| formula | space group | functional | remark | result |
|---|---|---|---|---|
| rhombohedral MgTi2O4 | R3m, No. 160 | r2SCAN | - | maximum local moment m_max 0.63 μB; net magnetization 0.00 T; magnitude of the spin polarisation P at the Fermi energy 0.00 %; min(E_non-FM) − E_FM -11 meV per magnetic atom |
| Mn6CoOs | Cmmm | r2SCAN | - | maximum local moment m_max 3.58 μB; net magnetization 0.95 T; magnitude of the spin polarisation P at the Fermi energy 8 %; min(E_non-FM) − E_FM -270 meV per magnetic atom |
| orthorhombic Mn3As | Cmcm, No. 63 | r2SCAN | - | maximum local moment m_max 3.93 μB; net magnetization 0.00 T; magnitude of the spin polarisation P at the Fermi energy 0.00 % |
| triclinic CuTiO2(TeO3) | P-1, No. 2 | r2SCAN+rVV10 | the magnetic order is undecided | maximum local moment m_max 0.68 μB; net magnetization 0.11 T; min(E_non-FM) − E_FM 0.0 meV per magnetic atom |
| tetragonal CrNi6In | P4/mmm, No. 123 | r2SCAN | the magnetic order is undecided | maximum local moment m_max 2.33 μB; net magnetization 0.17 T; magnitude of the spin polarisation P at the Fermi energy 80 %; min(E_non-FM) − E_FM 2 meV per magnetic atom |
| hexagonal NiSc3AlS7 | P63, No. 173 | r2SCAN | - | maximum local moment m_max 1.38 μB; net magnetization 0.00 T; min(E_non-FM) − E_FM -50 meV per magnetic atom |
| orthorhombic Ag8CoSn3Te4S8 | Fmm2, No. 42 | r2SCAN+rVV10 | - | maximum local moment m_max 2.19 μB; net magnetization 0.06 T; magnitude of the spin polarisation P at the Fermi energy 76 %; min(E_non-FM) − E_FM 11 meV per magnetic atom |
| monoclinic NiBSb2 | P2/m, No. 10 | r2SCAN+rVV10 | - | maximum local moment m_max 1.06 μB; net magnetization 0.00 T; magnitude of the spin polarisation P at the Fermi energy 0.00 %; min(E_non-FM) − E_FM -17 meV per magnetic atom |
| hexagonal Zr3Fe5Al | P63/mmc, No. 194 | r2SCAN | the magnetic order is undecided | maximum local moment m_max 2.68 μB; net magnetization 0.31 T; magnitude of the spin polarisation P at the Fermi energy 9 %; min(E_non-FM) − E_FM -9 meV per magnetic atom |
| rhombohedral PaSb | R-3m, No. 166 | r2SCAN+rVV10 | - | maximum local moment m_max 1.12 μB; net magnetization 0.00 T; magnitude of the spin polarisation P at the Fermi energy 0.00 % |
| cubic CuIrO3 | Fd-3m, No. 227 | r2SCAN | - | maximum local moment m_max 0.58 μB; net magnetization 0.41 T; magnitude of the spin polarisation P at the Fermi energy 95 %; min(E_non-FM) − E_FM 11 meV per magnetic atom |
| monoclinic MnGeTe3 | C2/m, No. 12 | r2SCAN | - | maximum local moment m_max 4.17 μB; net magnetization 0.31 T; magnitude of the spin polarisation P at the Fermi energy 100 %; min(E_non-FM) − E_FM 43 meV per magnetic atom |
| rhombohedral Sc4ZrN2 | R3m, No. 160 | r2SCAN | the magnetic order is undecided | maximum local moment m_max 0.39 μB; net magnetization 0.03 T; magnitude of the spin polarisation P at the Fermi energy 6 %; min(E_non-FM) − E_FM -1.1 meV per magnetic atom |
| cubic Ca2CrH6 | Fm-3m, No. 225 | r2SCAN | - | maximum local moment m_max 1.40 μB; net magnetization 0.25 T; magnitude of the spin polarisation P at the Fermi energy 100 %; min(E_non-FM) − E_FM 8 meV per magnetic atom |
| hexagonal Ti2Fe3Ge | P63/mmc, No. 194 | r2SCAN | - | maximum local moment m_max 2.27 μB; net magnetization 0.60 T; magnitude of the spin polarisation P at the Fermi energy 34 % |
| hexagonal CrPt3Si2 | P-62m, No. 189 | r2SCAN | - | maximum local moment m_max 3.35 μB; net magnetization 0.00 T; magnitude of the spin polarisation P at the Fermi energy 0.00 %; min(E_non-FM) − E_FM -164 meV per magnetic atom |